Calculated properties

LaPt$_{4}$GaAl$_{2}$ [R-3m, no. 166] / r2SCAN / interband ε2 (3 eV): 9.3 / interband ε2 (5 eV): 7.3
Y$_{3}$CuSiSe$_{7}$ [P6$_{3}$, no. 173], at T = 300 K / r2SCAN / lattice thermal conductivity (a): 1.4 W/(m K) / lattice thermal conductivity (b): 1.4 W/(m K) / lattice thermal conductivity (c): 1.4 W/(m K)
TiTaC [R3m, no. 160] / LDA / volume: 13.0 Å³ per atom
CsUSe$_{3}$ [Pm-3m, no. 221] / HSE06 / calculated band gap: 1.02 eV
Si$_{2}$B$_{7}$P$_{7}$ [R3m, no. 160] / r2SCAN (remark: without LO-TO splitting) / highest zone-center phonon: 794 cm⁻¹
CsLiFeS$_{2}$ [Cmme, no. 67] / r2SCAN shifted to the HSE06 gap / refractive index at 589 nm (along a): 3.09 / refractive index at 589 nm (along b): 2.13 / refractive index at 589 nm (along c): 2.20
Cd$_{2}$PCl [I-42d, no. 122] / r2SCAN+rVV10 / volume: 27.3 Å³ per atom
Cs$_{2}$CdSn$_{3}$Se$_{8}$ [P2$_{1}$2$_{1}$2$_{1}$, no. 19], substitutional N on the Se site (N$_{\mathrm{Se}}$), site at 0.02 0.11 0.74, multiplicity 4, Wyckoff letter a / r2SCAN+rVV10 with HSE06 band edges (remark: further charges may be stable) / emission width at 300 K (electron capture at charge 0): 0.39 eV
NbMo$_{2}$S$_{3}$Se$_{3}$ [P3m1, no. 156] / SCAN+rVV10 / calculated band gap: 0.00 eV
Ti$_{4}$NbMo$_{3}$Fe$_{4}$ [P2/m, no. 10], under 4 GPa pressure / PBEsol / volume: 14.0 Å³ per atom
Ca$_{4}$Au$_{5}$In [P4/mmm, no. 123] / r2SCAN / width of hyperbolic range: 0.00 eV / mean interband ε2 from 800 to 2500 nm: 32
Na$_{2}$LiVCl$_{6}$ [R3, no. 146] / HSE06 / calculated least direct gap: 3.11 eV
Sr(VO)$_{2}$(PO$_{4}$)$_{2}$ [Fdd2, no. 43] / r2SCAN+U (remark: the magnetic order is undecided) / magnetic moment: 0.13 μB per atom
SrNiTi(PO$_{4}$)$_{3}$ [R3, no. 146] / r2SCAN+U / magnetic moment: 0.06 μB per atom
AlB2-type TbB$_{2}$ / r2SCAN / bulk modulus: 168 GPa
CaMn$_{2}$HfO$_{6}$ [R3, no. 146] / r2SCAN + spin-orbit coupling / orbital moments (spins along c, Hf): -0.004 μB / orbital moments (spins along a, Hf): -0.002 μB